Calculated properties

Formula	Symmetry	Functional	Remark	Result
Cr$_3$NiP$_4$	Pm	DFT-PBEsol	-	unit-cell volume 94.24 Å³; number of atoms in the cell 8
Ir$_2$MoNi$_6$Rh$_6$W	I$\bar{4}$2m	DFT-HSE06	doubtful: the cell isn't fully relaxed	unit-cell volume 418.3 Å³; number of formula units Z 2
Bi$_3$Cd$_2$SbSn$_2$	C2	DFT-PBEsol	-	unit-cell volume (Z = 2) 584.2 Å³
LiPtCd2	Fm-3m	DFT-PBE	-	unit-cell volume (Z = 4) 283.7 Å³; volume per atom 17.73 Å³
rubidium carbonate	Pnma	r²SCAN+rVV10	-	unit-cell volume 412.6 Å³; number of atoms in the cell 24; volume per atom 17.19 Å³
C$_3$Ta$_2$Zr	I4/mmm	rSCAN	-	unit-cell volume 139.8 Å³; number of atoms in the cell 12
AlAs$_2$In$_2$P	Cm	MACE-MPA-0 (machine-learned potential)	-	unit-cell volume 315.8 Å³; number of atoms in the cell 12
AgAsY	P4/nmm	DFT-r2SCAN	-	unit-cell volume 396.7 Å³; number of formula units Z 6; volume per atom 22.04 Å³
C$_6$H$_8$N$_2$O$_2$	P2$_1$/c	HSE06+D3	-	unit-cell volume 310.6 Å³; number of atoms in the cell 36; volume per atom 8.627 Å³
LaSc$_7$	P$\bar{6}$m2	DFT-PBEsol	-	unit-cell volume 198.8 Å³; number of formula units Z 1
Ag$_2$Cs$_3$KP$_2$	Pm	DFT-r2SCAN	-	unit-cell volume 268.6 Å³; number of formula units Z 1; volume per atom 33.57 Å³
GeSSe$_3$W	Pm	rVV10	-	unit-cell volume 140.3 Å³; number of atoms in the cell 6
CuPd$_2$Ta	P4/mmm	mBEEF	-	unit-cell volume 57.63 Å³; number of atoms in the cell 4
Ga$_3$InTe$_{10}$	Cm	HSE06+D3	-	unit-cell volume (28 atoms) 939.1 Å³
Sc2Ru3Os	P63/mmc	DFT-r2SCAN	-	unit-cell volume 194.3 Å³; number of atoms in the cell 12
Cd$_2$Hg$_3$Se$_5$	R3m	Stillinger-Weber (force field)	-	unit-cell volume (hexagonal axes) 838.8 Å³; number of formula units Z 3
Cu$_4$La$_3$Pd$_4$	Immm	DFT-r2SCAN	-	unit-cell volume 431.0 Å³; number of formula units Z 2
sodium chloride	Cmcm	rev-vdW-DF2	-	unit-cell volume 181.7 Å³; number of atoms in the cell 8
CoFe$_2$Pt	I4/mmm	PET-OMat-S (machine-learned potential)	-	unit-cell volume (Z = 2) 101.5 Å³
RbPd5Pb3	P4/mmm	DFT-r2SCAN	-	unit-cell volume (Z = 1) 211.4 Å³
BeFO$_3$P	R3	DFT-r2SCAN	-	unit-cell volume (hexagonal axes, 54 atoms) 942.3 Å³
Au$_7$Sn$_2$	R$\bar{3}$m	DFT-r2SCAN	-	unit-cell volume (hexagonal axes) 1149 Å³; number of formula units Z 6
F$_4$FeLi$_2$	Cmmm	DFT-PBE	-	unit-cell volume (Z = 2) 159.0 Å³
C14H16Ag2N6O8	P-1	DFT (LDA)	-	unit-cell volume (46 atoms) 427.4 Å³